formula & symmetry & functional & remark & result \\
\hline
Y5Hg2Te2 & Cmce & r2SCAN+rVV10 & - & cell volume V 992.9 Å³; number of atoms in the cell 36 \\
Ta3Mo4 & I4mm & GGA-PBEsol & - & unit-cell volume (14 atoms) 226.9 Å³ \\
Cu2MnTiS2Se2 & Fmm2 & r2SCANh & not the ground state & conventional cell volume (32 atoms) 669.7 Å³ \\
Ni2AuPb & P4/mmm & HSE12s & - & volume of the conventional unit cell (4 atoms) 60.38 Å³ \\
Tl2AsBi & I-42d & GGA-PBEsol & - & volume of the conventional unit cell (16 atoms) 559.6 Å³; volume per atom 34.97 Å³ \\
SiGe5C2 & P3m1 & GFN1-xTB (tight binding) & - & cell volume V (16 atoms) 291.3 Å³ \\
Sn2Ge3C & P3m1 & GGA-PBEsol & - & unit-cell volume 133.6 Å³; number of atoms in the cell 6; volume per atom 22.26 Å³ \\
LuBiO2Se & Cmcm & r2SCAN+rVV10 & - & unit cell volume 345.6 Å³; number of formula units Z 4; volume per atom 17.28 Å³ \\
L11 NiCu & - & GGA-PBE & - & unit-cell volume (hexagonal axes, Z = 3) 67.96 Å³ \\
SbGa2AlP4 & C2 & GGA-PBEsol & - & volume of the unit cell 335.2 Å³; number of formula units Z 2 \\
GeSi3O8 & C2/m & rigid-ion Morse (force field) & - & cell volume 206.7 Å³; number of atoms in the cell 24 \\
CaSnS2 & R-3m & HSE06+D3 & - & cell volume (hexagonal axes, 12 atoms) 278.2 Å³ \\